First-principles data

Pb8S3O2SeTe2 in Pmm2 / PBEsol (remark: doubtful) / extinction coefficient at 589 nm 2.114